crystal & space group & system & functional & remark & result \\
\hline
potassium calcium bromide & Cmcm & (001)-plane biaxial strain: -0.75% & PBEsol & - & lowest q = 0 optical phonon frequency ν$_{opt}$ (minus sign if imaginary) 39.28 cm-1 \\
calcium platinum tin oxide CaPtSn$_{2}$O$_{6}$ & Cmmm & temperature: 300 & Boltzmann equation in r2SCAN & without scattering by electrons & directionally averaged lattice thermal conductivity κ$_{L}$ at 300 K from the r2SCAN phonon BTE 18.88 W m-1 K-1; minimum over directions of the lattice thermal conductivity κ$_{l}$ at 300 K from r2SCAN Boltzmann transport 15.87 W m-1 K-1; max/min LTC anisotropy at 300 K (DFT-r2SCAN + BTE) 1.29 \\
AgBS2 & I-42d & at 600 K & r2SCAN & - & single-grain lattice thermal conductivity κ$_{l}$ (a axis, 100 nm grain) 1.4 W m-1 K-1; lattice thermal conductivity along the b axis within a single 100 nm grain 1.4 W m-1 K-1; lattice contribution to the thermal conductivity along c within one grain of size 100 nm 1.3 W m-1 K-1 \\
Ru2GaAl & Fm-3m & - & PBEsol & - & near-Fermi-level density of states (DOS, window half-width ≈ 0.2 eV) 0.823 states/eV per atom; mean Fermi velocity ⟨v$_{F}$⟩ 5.071 10⁵ m/s; isotropically averaged Drude plasma energy 7.137 eV; ρ × λ (directional average) 5.981 10⁻¹⁶ Ω m² \\
LaNb$_{2}$O$_{6}$Cl & Pnma & - & r2SCAN & - & elastic stiffness C44 48.6 GPa; elastic stiffness C55 102 GPa; elastic stiffness C66 68.4 GPa \\
NH$_{4}$V$_{3}$O$_{7}$ & P$\bar{1}$ & - & r2SCAN+U+rVV10 & - & conduction-band effective mass 5° off the ac-plane normal 4.2 m_0; a-axis electron effective mass 5.9 m_0 \\
C$_{16}$H$_{18}$N$_{2}$O & P$\bar{1}$ & - & r2SCAN+rVV10 & - & CBM effective mass 18.00 m_0 \\
Sc$_{2}$CrSbO$_{8}$ & Cmmm & - & r2SCAN+U & - & average on-site plus induced spin moment μ$_{s}$ per Cr 1 μ_B \\
indium gallium oxide In$_{2}$Ga$_{4}$O$_{9}$ & P$\bar{1}$ & - & r2SCAN+rVV10 & - & volume 12 Å³ per atom \\
V$_{3}$Mn$_{2}$Rh intermetallic & P4/mmm & - & r2SCAN & - & free-carrier plasma frequency 4.36 eV; Fermi velocity v$_{F}$ (rms) 4.06 ×10⁵ m/s; product of resistivity and mean free path 12.0 ×10⁻¹⁶ Ω m²; min. plasma freq. 4.20 eV; largest principal value of ω$_{p}$ 4.66 eV; ρλ product along the best axis 11.8 ×10⁻¹⁶ Ω m² \\
CaCuScSe3 & P21/m & - & r2SCAN & without LO-TO splitting & highest optical phonon frequency at Γ 273 cm-1 \\
ordered Ba$_{0.5}$Sr$_{0.5}$Ga$_{2}$O$_{4}$ & P$\bar{3}$1m & - & r2SCAN & - & mean Bader charge on barium atoms 1.62 e; mean Bader charge on strontium atoms 1.68 e; mean Bader charge on gallium atoms 1.91 e; mean Bader charge on oxygen atoms -1.37 e \\
V(BF4)F & C2/c & - & r2SCAN+U & - & electron effective mass at 10° from the normal to the bc plane 2.0 m_0; electron m* (∥ b) 2.2 m_0; effective electron mass at 10° to the c direction 3.5 m_0 \\
BaSr$_{2}$Au$_{6}$ intermetallic & P6/mmm & - & r2SCAN & - & modulus of rigidity 17.8 GPa; Young's modulus of elasticity 48.3 GPa; Poisson's ratio 0.35; theoretical density 10.4 g/cm3; bulk modulus 47.9 GPa; universal anisotropy index (5G_V/G$_{R}$ + K$_{V}$/K$_{R}$ − 6) 0.82 \\
amorphous Hf70Si30 oxynitride with 50% N & - & - & r2SCAN+rVV10 & a learned potential made the glass; this method failed its lab check; its conductivities tend to be low & Allen–Feldman thermal conductivity κ$_{AF}$ at T = 100 K 0.341 W m-1 K-1; Allen–Feldman thermal conductivity κ$_{AF}$ at T = 150 K 0.468 W m-1 K-1; Allen–Feldman thermal conductivity κ$_{AF}$ at T = 200 K 0.570 W m-1 K-1; Allen–Feldman thermal conductivity κ$_{AF}$ at T = 250 K 0.649 W m-1 K-1; Allen–Feldman thermal conductivity κ$_{AF}$ at T = 400 K 0.787 W m-1 K-1; Allen–Feldman thermal conductivity κ$_{AF}$ at T = 500 K 0.833 W m-1 K-1 \\
Sc$_{2}$GeO$_{5}$ & C2/c & T = 300 K & r2SCAN & - & frequency at 50% cumulative lattice thermal conductivity for 100 nm grains 88 cm-1; frequency at 90% cumulative lattice thermal conductivity for 100 nm grains 225 cm-1 \\
Tl(BF$_{4}$)F & P$\bar{1}$ & - & r2SCAN + spin-orbit coupling & - & valence-band spin splitting 0.00 meV; spin-splitting coefficient α$_{VB}$ 0.00 eV Å; CB spin splitting 0.00 meV; conduction-band spin-splitting constant α 0.00 eV Å \\
cubic iron disulfide & - & - & r2SCANh & - & calculated bandgap energy 2.1 eV \\
AmGeF$_{7}$ & P2$_{1}$ & - & r2SCAN & - & magnitude of the Am spin magnetic moment with spin-orbit coupling 5.21 μ_B; net spin magnetisation including spin-orbit coupling 5.84 μB per formula unit \\
Y$_{6}$CN$_{2}$O$_{3}$ & C2/m & - & BLYP & - & formation energy per atom -2.5 eV atom⁻¹ \\
cesium copper manganese iodide Cs$_{2}$CuMnI$_{6}$ & I4/mmm & - & r2SCAN+U+rVV10 & - & energy above the convex hull 44 meV/atom; theoretical density 5.05 g/cm3; formation energy per atom including spin-orbit coupling -0.992 eV atom⁻¹ \\
magnesium indium gallium telluride MgInGaTe$_{4}$ & I$\bar{4}$ & (101) face & r2SCAN & may be polar & E$_{surf}$ 0.4 J m⁻² \\
Pd2AuO4 & I41/a & - & r2SCAN & - & free-carrier plasma frequency 2.87 eV; Fermi velocity v$_{F}$ (rms) 5.02 ×10⁵ m/s; product of resistivity and mean free path 30.9 ×10⁻¹⁶ Ω m²; min. plasma freq. 0.46 eV; largest principal value of ω$_{p}$ 3.50 eV; ρλ product along the best axis 20.9 ×10⁻¹⁶ Ω m² \\
VFeIrPt intermetallic & Pmmm & - & r2SCAN & - & formation energy per atom -0.5 eV atom⁻¹ \\
a-Ca$_{0.8}$Al$_{0.2}$O$_{1.1}$ on top of SiGe & - & - & r2SCAN with hybrid band edges & a learned potential made the glass; this method failed its lab check & CBO (Ca$_{0.8}$Al$_{0.2}$O$_{1.1}$ minus SiGe) 1.905 eV; VBO (barrier for holes from SiGe into Ca$_{0.8}$Al$_{0.2}$O$_{1.1}$) 2.688 eV \\
strontium calcium palladium antimonide Sr$_{2}$CaPd$_{4}$Sb$_{3}$ & P$\bar{4}$m2 & - & r2SCAN & - & mean Bader basin volume V$_{Bader}$ of Sr 20.1 Å³; mean Bader basin volume V$_{Bader}$ of Ca 13.9 Å³; mean Bader basin volume V$_{Bader}$ of Pd 24.8 Å³; mean Bader basin volume V$_{Bader}$ of Sb 28.7 Å³ \\
CuAsSe2 & Pna21 & (100) surface, 11.4 Å film & PBEsol & - & valence band maximum below the vacuum level 4.9 eV \\
Ag2CeCsF8 & I422 & - & r2SCAN & - & T$_{Curie}$ 16 K; mean-field ordering temperature 19 K; Weiss temperature 19 K; bandwidth of spin-wave excitations 28 meV \\
Tl$_{2}$PbI$_{2}$Cl$_{2}$ & I4/mmm & - & r2SCAN+rVV10 & - & electron DOS effective mass 2.6 m_0; electron effective density of states (Nc) at 300 K 1.1e+20 cm^-3; CB1–CB2 separation 0.00 eV; effective hole mass 0.36 m_0; hole density-of-states effective mass 0.70 m_0; effective density of states in the valence band at 300 K 1.5e+19 cm^-3 \\
Ca$_{3}$SbN & Pm$\bar{3}$m & (110) face & r2SCAN+rVV10 & - & E$_{surf}$ 1.1 J m⁻² \\
indium hafnium nitride In$_{2}$Hf$_{7}$N$_{8}$ & P$\bar{3}$m1 & - & r2SCAN & - & formation energy per atom -1.6 eV atom⁻¹ \\
zirconia & - & $\mathrm{W_{i}}$ migration, monoclinic, doubly positive & RPA+ on HSE06's orbitals & this method missed its lab check & ΔE$_{m}$ ([1 0 1] direction) 3.26 eV \\